| Crystal | Symmetry | Method | Widening of HSE06's gap by G0W0 [eV] |
|---|---|---|---|
| AgInF4 | R-3m | derived from G₀W₀@HSE06 | 2.13 |